Computed values

Task: estimate the r²SCAN result for orthorhombic Y<sub>6</sub>RhS<sub>4</sub> (Cmcm).
Answer: mean Bader charge (Y) 1.60 e, mean Bader charge (Rh) -2.91 e and mean Bader charge (S) -1.68 e

Q: What does r²SCAN give for rhombohedral Ba<sub>7</sub>Ga(BO<sub>3</sub>)<sub>6</sub> (R-3)?
A: The mean Bader charge (Ba) is 1.63 e, the mean Bader charge (Ga) is 2.06 e, the mean Bader charge (B) is 2.39 e and the mean Bader charge (O) is -1.55 e.